La2Zn2O5 (space group Pnma), interstitial Zn, in the growth that favours it most
functional: r²SCAN with HSE06 band edges
remark: further charges may be stable
energy of formation for net charge +2 with the electron chemical potential at the VBM: -1.31 eV
energy of formation for net charge 0 with the electron chemical potential at the VBM: 3.26 eV